{"formula": "HTT lanthanum copper oxide", "xc": "PET-MAD-S 1.6 (machine-learned potential)", "cell volume V (Z = 2) [Å³]": 186.6}